Calculated properties

Task: estimate the DFT (PBE) result for Sn2Co3 (#166) (remark: doubtful).
Answer: cell volume (hexagonal axes, Z = 6) 469.0 Å³ and volume per atom 15.63 Å³

Task: estimate the DFT (r2SCAN) result for RhMnGe (#62).
Answer: cell volume 178.7 Å³ and number of formula units Z 4

Q: What does DFT (PBEsol) give for SnAlAg (#216)?
A: The cell volume (Z = 4) is 258.4 Å³ and the volume per atom is 21.53 Å³.

Q: What does DFT (r2SCAN) give for ThMnSe3 (#63)?
A: The cell volume is 482.8 Å³ and the number of formula units Z is 4.

Q: What does rev-vdW-DF2 give for GeBi2Te4 (R3m)?
A: The cell volume (hexagonal axes) is 684.1 Å³ and the number of formula units Z is 3.

Q: What does PBE+D3(BJ) give for HfTaSe2Te2 (Cm)?
A: The cell volume (Z = 4) is 592.4 Å³.

Q: What does BEEF-vdW give for forsterite (magnesium orthosilicate)?
A: The cell volume is 302.1 Å³ and the number of atoms in the cell is 28.

Task: estimate the PET-OMat-S (machine-learned potential) result for Ge2Bi2STe4 (Cm).
Answer: cell volume (18 atoms) 583.9 Å³

Q: What does r2SCAN+D3(BJ) give for bromine (Br) (#14)?
A: The cell volume (4 atoms) is 128.1 Å³ and the volume per atom is 32.04 Å³.

Task: estimate the DFT (PBEsol) result for Hf3SnO8 (#12).
Answer: cell volume 298.7 Å³ and number of formula units Z 2

Task: estimate the HSE06+D3 result for TaCs4AsS3 (#2).
Answer: cell volume 650.7 Å³, number of atoms in the cell 18 and volume per atom 36.15 Å³

Task: estimate the DFT (PBE) result for PbSi4C5 (#156).
Answer: cell volume 119.5 Å³ and number of formula units Z 1

Task: estimate the vdW-DF-cx result for Rb3RhClF5 (Cm).
Answer: cell volume 449.8 Å³, number of atoms in the cell 20 and volume per atom 22.49 Å³

Task: estimate the MACE-MPA-0 (machine-learned potential) result for AlAuBa2O4 (#123).
Answer: cell volume 130.0 Å³, number of formula units Z 1 and volume per atom 16.25 Å³

Task: estimate the PET-MAD-S 1.6 (machine-learned potential) result for Zn2Au5Mg (#139).
Answer: cell volume 265.9 Å³ and number of atoms in the cell 16

Task: estimate the DFT (r2SCAN) result for Tc3YB2 (#191).
Answer: cell volume (Z = 1) 82.68 Å³ and volume per atom 13.78 Å³

Task: estimate the PBE+U result for Ni2PO5 (I41/amd).
Answer: cell volume 346.9 Å³, number of atoms in the cell 32 and volume per atom 10.84 Å³

Task: estimate the DFT (PBEsol) result for ZnCuMg (#74).
Answer: cell volume (12 atoms) 176.3 Å³

Q: What does MACE-MPA-0 (machine-learned potential) give for ZnCoGe (#38)?
A: The cell volume is 178.3 Å³ and the number of formula units Z is 4.

Q: What does MACE-MPA-0+D3(BJ) (machine-learned potential) give for CrCs2F5 (#123)?
A: The cell volume is 183.8 Å³ and the number of formula units Z is 1.

Q: What does r2SCAN+U give for MnCuLiCl6 (#102)?
A: The cell volume (Z = 2) is 393.5 Å³.

Q: What does r2SCAN+SOC give for ZnCuCaGe2 (#119)?
A: The cell volume is 179.8 Å³, the number of atoms in the cell is 10 and the volume per atom is 17.98 Å³.

Q: What does r2SCAN+rVV10 give for ZnThGe2 (#139)?
A: The cell volume is 333.4 Å³ and the number of formula units Z is 4.

Q: What does DFT (r2SCAN) give for Sr2BaAs2 (#62)?
A: The cell volume (Z = 4) is 686.6 Å³.

Task: estimate the r2SCAN+rVV10 result for MoHf3As6 (#26).
Answer: cell volume 1470 Å³ and number of atoms in the cell 80

Task: estimate the hybrid DFT (HSE06) result for GaSrH5 (#216).
Answer: cell volume 303.8 Å³ and number of formula units Z 4

Q: What does DFT (PBE) give for potassium aluminum molybdate (KAlMo2O8) (#164)?
A: The cell volume (Z = 1) is 199.7 Å³ and the volume per atom is 16.64 Å³.

Task: estimate the HSE06+D3 result for CaClI (#12).
Answer: cell volume (12 atoms) 430.7 Å³

Q: What does hybrid DFT (HSE06) give for NiTlCsSe2 (#44)?
A: The cell volume is 297.6 Å³ and the number of formula units Z is 2.

Q: What does r2SCAN+SOC give for AlHf2SiGe (#8)?
A: The cell volume (10 atoms) is 170.9 Å³ and the volume per atom is 17.09 Å³.

Task: estimate the r2SCAN+D3(BJ)-ATM result for stannite-type InCuZn2S4.
Answer: cell volume 322.2 Å³ and number of atoms in the cell 16

Task: estimate the DFT (r2SCAN) result for FeAl4 (C2/c).
Answer: cell volume (Z = 12) 1019 Å³